Simulation summary

Crystal	Symmetry	System	Method	Result
BaZn2Si2	I4/mmm	-	PET-OMAD-S (machine-learned potential)	bulk modulus B$_{0}$ 66 GPa
P$_{2}$TeO$_{7}$	No. 14	-	r2SCAN+rVV10	frequency of the strongest IR mode between 770 and 1250 cm⁻¹ 917 1/cm; fraction of the full-spectrum IR intensity in the strongest line between 770 and 1250 cm⁻¹ 18 %; maximum IR mode intensity (770–1250 cm⁻¹) 1803 km/mol per formula unit; summed intensity of all IR-active modes within 770–1250 cm⁻¹ per unit volume 49.56 km/mol per Å³
AgIr2S4	Fd-3m	wavelength: 555, thickness: 200	PBEsol	minimum ħω_p over polarizations 2.14 eV; ratio of the second-largest to the largest principal plasma energy 1; energy width ΔE of the transparent range above the lowest plasmon resonance 0.00 eV; R(555 nm) 33 %; plasmonic quality factor −ε$_{1}$/ε$_{2}$ at 555 nm 0.00; CIELAB L* 65
BeB$_{2}$N$_{2}$	No. 156	-	r²SCAN	volumetric mass density 3.01 g/cm^3; decomposition energy ΔE$_{d}$ (compound minus competing phases) 494 meV per atom; energy of cohesion 5.79 eV/atom